Calculated properties

1. Al0.875Ga0.125P/In0.125Al0.25Ga0.625P on AlP(110): HSE06+SOC electron barrier from the first layer into the second 0.317 eV, hole barrier from the first layer into the second -0.448 eV, computed first layer's gap 2.24 eV, computed second layer's gap 2.11 eV